First-principles data

r²SCAN gives β-brass (CuZn) a ρ of 8.61 g/cm3, an energy of cohesion of 2.79 eV atom⁻¹ and a DOS at the Fermi level of 0.232 per eV per atom. When CuZn (Pm-3m) is measured, the density is 8.32 g/cm³ (zhanghengite, calculated from X-ray cell). r²SCAN predicts that CoLuNi3P2 in Pmn21 has a ρ of 9.02 g/cm3, a signed distance to the hull of all other phases (positive above) of 27 meV atom⁻¹, an energy of cohesion of 5.07 eV atom⁻¹ and a DOS at the Fermi level of 0.50 per eV per atom. r²SCAN gives BiCuLaSb in P4/nmm a ρ of 8.52 g/cm3, a signed distance to the hull of all other phases (positive above) of -4 meV atom⁻¹, an energy of cohesion of 3.93 eV atom⁻¹ and a DOS at the Fermi level of 0.32 per eV per atom. r²SCAN gives CIn2NTi4 in P-3m1 a ρ of 6.32 g/cm3, a signed distance to the hull of all other phases (positive above) of -2 meV atom⁻¹, an energy of cohesion of 5.50 eV atom⁻¹ and a DOS at the Fermi level of 0.42 per eV per atom. r²SCAN+rVV10 predicts that ytterbium(II) bromide in Pnma has a ρ of 6.89 g/cm3, a signed distance to the hull of all other phases (positive above) of 52 meV atom⁻¹ and an energy of cohesion of 3.87 eV atom⁻¹. rev-vdW-DF2 gives TaSeS in P3m1 a ρ of 7.80 g/cm3, a signed distance to the hull of all other phases (positive above) of 5 meV atom⁻¹ and a DOS at the Fermi level of 0.88 per eV per atom. GGA-PBE predicts that lanthanum oxytelluride in I4/mmm has a ρ of 6.436 g/cm3, a nearest-neighbor distance averaged over all atoms of 2.632 Å, a lattice constant a of 4.135 Å, a lattice parameter c of 13.20 Å and a mean distance between the lanthanum site and the 4 closest atoms of 2.390 Å. In experiments on it, a = 4.12, c = 13.1 Å (tetragonal). r²SCAN predicts that P2RhSi2 in P21/c has a ρ of 4.59 g/cm3, a signed distance to the hull of all other phases (positive above) of 162 meV atom⁻¹, an energy of cohesion of 4.68 eV atom⁻¹ and a DOS at the Fermi level of 0.15 per eV per atom.